Calculated properties

Compound & Space group & Theory & Vibrational free energy at 50 K [meV atom⁻¹] & Vibrational free energy at 100 K [meV atom⁻¹] & Vibrational free energy at 200 K [meV atom⁻¹] & Vibrational free energy at 298 K [meV atom⁻¹] & Vibrational free energy at 600 K [meV atom⁻¹] & Vibrational free energy at 1000 K [meV atom⁻¹] \\
\hline
orthorhombic potassium tetrathioantimonate & - & r2SCAN+rVV10 & 30 & 25 & 3 & -30 & -173 & -422 \\
monoclinic CsCrP2S7 & C2, No. 5 & r²SCAN & 46 & 42 & 25 & -1 & -121 & -337 \\
HP3-silicon(IV) sulfide & - & r²SCAN & 57 & 54 & 43 & 23 & -75 & -262 \\
MgZnO2 & P3m1 & r²SCAN & 67 & 66 & 58 & 42 & -41 & -206 \\
orthorhombic Ca5TaN5 & Pbcm, No. 57 & r²SCAN & 58 & 57 & 47 & 28 & -65 & -246 \\
trigonal InCrTeO6 & P-31c, No. 163 & r2SCAN+U & 76 & 75 & 68 & 54 & -21 & -174 \\
LuBiO3 & R3c & r²SCAN & 50 & 47 & 32 & 9 & -102 & -306 \\
monoclinic KGeH & P21/m, No. 11 & r2SCAN+rVV10 & 80 & 76 & 58 & 32 & -82 & -285 \\
tetragonal MnGaNbO6 & P42nm, No. 102 & r2SCAN+U & 73 & 73 & 66 & 53 & -23 & -177 \\
orthorhombic Cs2Zn3O4 & Ibam, No. 72 & r²SCAN & 44 & 40 & 23 & -4 & -125 & -344 \\
monoclinic RbCuGaF6 & C2, No. 5 & r²SCAN & 47 & 44 & 29 & 4 & -110 & -319 \\
triclinic copper(II) titanate (CuTiO3) & P-1, No. 2 & r²SCAN & 68 & 67 & 59 & 44 & -38 & -202 \\